Formula & Symmetry & Method & Result \\
\hline
In2B3P5 & #44 & PET-OMAD-S (machine-learned potential) & wavenumber of the lowest-lying optical phonon at the Brillouin zone centre (negative if imaginary) 49.89 cm-1 \\
Sc2MgPd2 & #71 & r2SCAN & Re(ε) at 633 nm -4.2; imaginary permittivity ε″ at 633 nm 12 \\